DFT results

According to HSE06+SOC, holes in monoclinic HfCaGeO5 (No. 15) has a S at carrier concentration 1e+18 cm⁻³ and T = 300 K of 677 μV/K, a S at carrier concentration 1e+19 cm⁻³ and T = 300 K of 479 μV/K, a S at carrier concentration 1e+20 cm⁻³ and T = 300 K of 287 μV/K and a S at carrier concentration 1e+21 cm⁻³ and T = 300 K of 118 μV/K.